First-principles data

B3P2As (I-4m2)
functional: LDA
unit cell volume (Z = 2): 143.9 Å³

yttrium indium selenide YInSe3 (Cm)
functional: PET-MAD-S 1.6+D3(BJ) (machine-learned potential)
unit cell volume (Z = 2): 289.4 Å³

Al2AsSb (P3m1)
functional: PBEsol
unit cell volume (4 atoms): 103.6 Å³
volume per atom: 25.91 Å³

Al7Ga8BiAg16Te32 (I-4)
functional: r2SCAN+rVV10
unit cell volume: 3930 Å³
number of atoms in the cell: 128

cesium lithium americium bromide Cs2LiAmBr6 (Fm-3m)
functional: r2SCAN+rVV10
cell volume V (40 atoms): 1356 Å³

ZnCdRh4O8 (F-43m)
functional: LDA
unit cell volume: 628.3 Å³
number of formula units Z: 4
volume per atom: 11.22 Å³

MnNi6Cd intermetallic (P-6m2)
functional: r2SCAN
cell volume V (8 atoms): 96.15 Å³
volume per atom: 12.02 Å³

claudetite I (As2O3)
functional: PBE+D3(BJ)
unit-cell volume: 313.7 Å³
number of formula units Z: 4

lanthanum yttrium oxide La7YO12 (P3m1)
functional: HSE06
unit cell volume: 319.8 Å³
number of atoms in the cell: 20

BiFe2SbO8 (Immm)
functional: SevenNet-0 (machine-learned potential)
unit cell volume: 290.8 Å³
number of formula units Z: 2

Mn3SiC (Cmcm)
functional: r2SCAN
conventional cell volume (Z = 4): 218.4 Å³
volume per atom: 10.92 Å³

tantalum cobalt silicide Ta4CoSi (I422)
functional: SevenNet-l3i5 (machine-learned potential)
unit-cell volume: 192.5 Å³
number of atoms in the cell: 12

calcium gallium silicide Ca2Ga2Si (C2/m)
functional: r2SCAN
unit cell volume: 464.2 Å³
number of formula units Z: 4

NbNiCu intermetallic (I4mm)
functional: PBEsol
unit cell volume: 78.87 Å³
number of atoms in the cell: 6

nickel aluminum silicide NiAlSi (F-43m)
functional: r2SCAN
cell volume V (Z = 4): 164.5 Å³

NbAl3 intermetallic (Cmmm)
functional: r2SCAN
unit cell volume: 129.8 Å³
number of formula units Z: 2

lithium vanadium selenide LiVSe2 (R3m)
functional: PBEsol
unit cell volume (hexagonal axes): 196.3 Å³
number of formula units Z: 3

gold mercury indium telluride AuHg2InTe4 (I-42m)
functional: LDA
conventional cell volume (16 atoms): 520.4 Å³
volume per atom: 32.53 Å³

Sr3Ba3Sb2N2 (P6_3/mmc)
functional: r2SCAN+rVV10
conventional cell volume: 599.8 Å³
number of formula units Z: 2
volume per atom: 29.99 Å³

MoW7 intermetallic (P4/mmm)
functional: r2SCAN
volume of the unit cell (8 atoms): 127.0 Å³
volume per atom: 15.88 Å³

HgAs2 (P21/c)
functional: r2SCAN
conventional cell volume (24 atoms): 661.2 Å³

lithium strontium bismuth telluride LiSrBiTe (I4/mmm)
functional: PBE
cell volume V (Z = 4): 483.7 Å³

SiSn (F-43m)
functional: GFN1-xTB (tight binding)
unit cell volume (8 atoms): 219.7 Å³

BeZnTe2 (Pna21)
functional: MACE-MPA-0 (machine-learned potential)
unit-cell volume (16 atoms): 421.4 Å³

NiPtAgAl intermetallic (F-43m)
functional: revPBE
volume of the conventional unit cell (16 atoms): 238.1 Å³

RuCoNi intermetallic (P3m1)
functional: SevenNet-0 (machine-learned potential)
volume of the unit cell (Z = 2): 72.94 Å³

Ti2V2CN3 (Cmmm)
functional: HISS
conventional cell volume: 142.7 Å³
number of formula units Z: 2

Zn2MgTeO6 (C2/c)
functional: r2SCAN
cell volume V (Z = 4): 455.6 Å³
volume per atom: 11.39 Å³

Ti2CoAl3 intermetallic (Cmmm)
functional: r2SCAN
remark: doubtful
volume of the unit cell: 178.2 Å³
number of formula units Z: 2

cotunnite (PbCl2) (Pnma)
functional: RPBE
conventional cell volume (12 atoms): 500.0 Å³

scandium nickel arsenide Sc2NiAs (Amm2)
functional: r2SCAN
cell volume V (Z = 2): 141.2 Å³
volume per atom: 17.65 Å³

Hg4MgSeTe4 (Imm2)
functional: LDA
cell volume V (20 atoms): 647.3 Å³